As4Ga3In4P3 (#160)
functional: PET-OMat-S (machine-learned potential)
volume of the conventional unit cell (hexagonal axes, 42 atoms): 1084 Å³

BaF6InLi (#163)
functional: r2SCAN meta-GGA
volume of the conventional unit cell: 285.7 Å³
number of formula units Z: 2

F6FePdRb (#131)
functional: r2SCAN+U
volume of the conventional unit cell: 279.2 Å³
number of atoms in the cell: 18

Cu4PdY5 (#123)
functional: r2SCAN meta-GGA
volume of the conventional unit cell (Z = 1): 209.0 Å³

Au3LaSr (#63)
functional: r2SCAN meta-GGA
volume of the conventional unit cell: 537.6 Å³
number of formula units Z: 4

Xe (#223)
functional: HSE06+D3
volume of the conventional unit cell (8 atoms): 602.8 Å³

ordered NaGa0.5Al0.5O2 (#82)
functional: r2SCAN+D3(BJ)
volume of the conventional unit cell (16 atoms): 196.3 Å³
volume per atom: 12.27 Å³

AgCa2Se4Y (#10)
functional: PET-OMAD-S (machine-learned potential)
volume of the conventional unit cell: 193.2 Å³
number of atoms in the cell: 8

CsOH·2H2O (#107)
functional: r2SCAN+rVV10
volume of the conventional unit cell (Z = 2): 192.4 Å³

CoCu4Th (#65)
functional: r2SCAN meta-GGA
volume of the conventional unit cell (Z = 2): 179.2 Å³

Al4Co3Na7O14 (#12)
functional: r2SCAN+rVV10
volume of the conventional unit cell: 518.0 Å³
number of atoms in the cell: 56

MoTi (#65)
functional: PET-OMat-S (machine-learned potential)
volume of the conventional unit cell (Z = 2): 63.78 Å³

BaLa2Sc2Si2S (P4/nmm)
functional: r2SCAN meta-GGA
volume of the conventional unit cell: 442.6 Å³
number of atoms in the cell: 16

PdSe (#225)
functional: DFT (PBEsol)
volume of the conventional unit cell: 140.5 Å³
number of formula units Z: 4

Ca2Cu3Mn3O24Tc8 (#200)
functional: HSE06 hybrid DFT
volume of the conventional unit cell (40 atoms): 430.0 Å³
volume per atom: 10.75 Å³

BaO4PbSn (#36)
functional: DFT (PBEsol)
volume of the conventional unit cell (Z = 4): 444.5 Å³

K6O2Te (#162)
functional: SevenNet-l3i5 (machine-learned potential)
volume of the conventional unit cell (Z = 1): 297.6 Å³

α-MnS
functional: AM05
volume of the conventional unit cell (Z = 4): 199.5 Å³

rock-salt InAs (Fm-3m)
functional: HSEsol
volume of the conventional unit cell (Z = 4): 177.5 Å³

KScO2 (R-3m)
functional: DFT-LDA
volume of the conventional unit cell (hexagonal axes, 12 atoms): 154.6 Å³
volume per atom: 12.88 Å³

Pb3CdS2Te2 (P4/mmm)
functional: MACE-MPA-0 (machine-learned potential)
volume of the conventional unit cell (8 atoms): 242.0 Å³
volume per atom: 30.24 Å³

MgBiSbF12 (P1)
functional: rVV10
volume of the conventional unit cell (15 atoms): 205.3 Å³

Ba2SSeTe2Zr (#71)
functional: PET-MAD-S 1.6 (machine-learned potential)
volume of the conventional unit cell: 460.8 Å³
number of atoms in the cell: 14

CuSb3Ta2 (#115)
functional: HSE06 hybrid DFT
volume of the conventional unit cell (Z = 1): 117.2 Å³